{"formula": "TlSbSe2", "sg": "P4/mmm", "xc": "r2SCAN+rVV10", "total magnetic moment per atom [μB/atom]": 0.00}
{"formula": "UNbO5F", "sg": "P-1", "xc": "HSE06", "calculated Eg [eV]": 3.78}
{"formula": "TlCl3", "sg": "P63/m", "xc": "a fit to the RPA's screening (on r2SCAN's bands)", "inverse screening length μ [Å⁻¹]": 1.22}
{"formula": "CsIBr2", "sg": "R-3m", "xc": "r2SCAN+rVV10", "crystallographic density Dx [g/cc]": 4.54, "energy above the convex hull of competing phases [meV/atom]": -45, "cohesive energy Ec [eV per atom]": 2.43, "experiment": "CsIBr2 (phase not stated): density = 4.25 g/cm³ (orthorhombic)"}
{"formula": "K2NaAlAs2", "sg": "Ibam", "case": "(010) face, 22.7 Å thick film", "xc": "PBE", "surface ionization potential [eV]": 2.03}
{"formula": "HfTiSi2", "sg": "Amm2", "xc": "r2SCAN", "total magnetic moment per atom [μB/atom]": 0.00}
{"formula": "La2InGe2", "sg": "P4/mbm", "xc": "r2SCAN", "calculated Eg [eV]": 0.00}
{"formula": "ThTe2", "sg": "Immm", "case": "(011) surface", "xc": "r2SCAN+rVV10", "work function [eV]": 4.82}
{"formula": "CrVTeBr3", "sg": "Pmm2", "xc": "r2SCAN+U+rVV10", "crystallographic density Dx [g/cc]": 4.91, "density of states at the Fermi level [per eV per atom]": 0.367}
{"formula": "GeSi4C5", "sg": "P3m1", "xc": "r2SCAN", "formation energy per atom [eV per atom]": -0.21}
{"formula": "MgZnPtO4", "sg": "Imma", "case": "temperature: 300", "xc": "Boltzmann equation in PET-MAD, on a structure that the potential relaxed and DFT didn't", "κC/(κP + κC) at 300 K (phonon BTE, ML potential) [%]": 2, "τ_4ph⁻¹/τ_tot⁻¹ for heat-carrying phonons at T = 300 K (machine-learned potential, Boltzmann equation) [%]": 6, "cutoff MFP giving half of the total lattice thermal conductivity at 300 K by the BTE with a machine-learned force field [nm]": 139.7}
{"formula": "WMo", "sg": "P4/nmm", "xc": "PBEsol", "remark": "without LO-TO splitting", "highest optical phonon frequency at Γ [cm⁻¹]": 230}
{"formula": "InSnF3", "sg": "P212121", "case": "(110) face, against: Si", "xc": "r2SCAN+rVV10", "E_vac − E_VBM (semilocal DFT) [eV]": 5.63, "surface electron affinity at the semilocal level [eV]": 3.32}
{"formula": "Y2Fe11Si6", "sg": "R-3m", "xc": "r2SCAN", "crystallographic density Dx [g/cc]": 6.34, "cohesive energy Ec [eV per atom]": 4.94, "density of states at the Fermi level [per eV per atom]": 0.572}
{"formula": "K2Ti2Bi2O", "sg": "I4/mmm", "xc": "r2SCAN", "formation energy per atom [eV per atom]": -1.08}
{"formula": "Zn3CdS4", "sg": "P-43m", "xc": "PBEsol", "crystallographic density Dx [g/cc]": 4.431, "nearest-neighbor distance averaged over all atoms [Å]": 2.351, "a-axis length [Å]": 5.470, "average distance between Zn and its 4 nearest neighbours [Å]": 2.332, "average distance between Cd and its 4 nearest neighbours [Å]": 2.488}